compound; space group; functional; result
VTi2Te4; Cm; r2SCAN + SOC; "V orbital moment for magnetization along [0.57 1 0.34] -0.006 μ_B; V orbital moment for magnetization along [−0.20 1 −0.40] -0.003 μ_B"
RhRuCrGe; F-43m; r2SCAN + SOC; orbital magnetic moment of ruthenium with spins along [110] 0.006 μ_B
perovskite VRbF3; -; r2SCAN + SOC; orbital moment μ_L of V for spins parallel to the a axis -0.026 μ_B
Cu4MnS4; I-42m; r2SCAN + SOC; "orbital contribution to the S magnetic moment with spins oriented along the c axis -0.003 μ_B; orbital moment μ_L of S for spins parallel to the a axis -0.003 μ_B"
CuFeLa2C; P4/mmm; r2SCAN + SOC; "orbital contribution to the Fe magnetic moment with spins oriented along the c axis 0.051 μ_B; orbital moment μ_L of Fe for spins parallel to the a axis 0.033 μ_B"
Ga3RuCo2Zr3; P-62m; r2SCAN + SOC; "orbital contribution to the Co magnetic moment with spins oriented along the c axis 0.046 μ_B; orbital moment μ_L of Co for spins parallel to the a axis 0.049 μ_B"
FeMnTiHf; P4mm; r2SCAN + SOC; "orbital contribution to the Mn magnetic moment with spins oriented along the c axis -0.045 μ_B; orbital moment μ_L of Hf for spins parallel to the a axis -0.040 μ_B"
Mn3WB4; Pm; r2SCAN + SOC; μ_orb of W (spins ∥ b) -0.003 μ_B
Co8FeZr3; R3m; r2SCAN + SOC; "orbital contribution to the Fe magnetic moment with spins oriented along the c axis 0.073 μ_B; orbital moment μ_L of Fe for spins parallel to the a axis 0.076 μ_B"
Hf2Co3Zn; R-3m; r2SCAN + SOC; "orbital contribution to the Co magnetic moment with spins oriented along the c axis 0.066 μ_B; orbital moment μ_L of Co for spins parallel to the a axis 0.101 μ_B; orbital moment μ_L of Zn for spins parallel to the a axis -0.001 μ_B"
Cr4AlMnS8; F-43m; r2SCAN + SOC; "orbital moment μ_L of Mn for spins parallel to the a axis 0.005 μ_B; orbital moment μ_L of Cr for spins parallel to the a axis -0.019 μ_B"
Pt6RhHf; P4/mmm; r2SCAN + SOC; orbital contribution to the Hf magnetic moment with spins oriented along the c axis -0.004 μ_B
Al8Fe4Ca; I4/mmm; r2SCAN + SOC; "orbital contribution to the Ca magnetic moment with spins oriented along the c axis -0.002 μ_B; orbital moment μ_L of Ca for spins parallel to the a axis -0.001 μ_B"
RuVTa2; Fm-3m; r2SCAN + SOC; "orbital moment μ_L of Ta for spins parallel to the a axis -0.017 μ_B; orbital moment μ_L of V for spins parallel to the a axis -0.030 μ_B"
In3MnLa3Ge2; P-62m; r2SCAN + SOC; orbital moment μ_L of La for spins parallel to the a axis 0.000 μ_B
Zn2Rh4CoTi; P4/mmm; r2SCAN + SOC; "orbital contribution to the Co magnetic moment with spins oriented along the c axis 0.070 μ_B; orbital moment μ_L of Co for spins parallel to the a axis 0.068 μ_B"